At the r2SCAN level, monoclinic Ba₂Cu₂Se₃ in C2/m, monoclinic shows a cell volume V (28 atoms) of 717.1 Å³.
At the PBE level, rhombohedral CoPd in R3̄m, rhombohedral shows a cell volume V (hexagonal axes) of 81.14 Å³ and a number of formula units Z of 3.
At the MACE-MPA-0 (machine-learned potential) level, orthorhombic ScZr₃Si₄ in Imm2, orthorhombic shows a cell volume V (16 atoms) of 281.6 Å³.
At the r2SCAN level, orthorhombic Sr₂CaTi₃O₉ in Fmm2, orthorhombic shows a cell volume V (Z = 8) of 1402 Å³.
At the r2SCAN+rVV10 level, monoclinic Ba₆AuO₂ in C2/c, monoclinic shows a cell volume V (36 atoms) of 1579 Å³ and a volume per atom of 43.87 Å³.
According to r2SCAN+U, triclinic MgNiF₅ in P1̄, triclinic has a cell volume V of 154.7 Å³ and a number of formula units Z of 2.
At the PBE level, HfZrNbGeO8 in P222 shows a cell volume V (12 atoms) of 129.8 Å³ and a volume per atom of 10.82 Å³.
At the r2SCAN+U level, trigonal Ca₄NiO₅ in P3̄m1, trigonal shows a cell volume V of 764.4 Å³ and a number of formula units Z of 6.
According to PBEsol, rhombohedral InWO₂ in R3̄m, rhombohedral has a cell volume V (hexagonal axes) of 157.5 Å³, a number of formula units Z of 3 and a volume per atom of 13.12 Å³.
According to HSE06, SrNiRuGe2 in I-4m2 has a cell volume V of 183.8 Å³ and a number of formula units Z of 2.
At the PET-OMat-S (machine-learned potential) level, orthorhombic TaNb₃N₄ in Cmmm, orthorhombic shows a cell volume V of 176.4 Å³ and a number of formula units Z of 2.
At the r2SCAN level, Ag3In in Pmmn shows a cell volume V (8 atoms) of 146.6 Å³.